Calculated properties

CdIn2SiO6 in R-3 was studied in r²SCAN, where its average electron effective mass equals 0.24 m_0.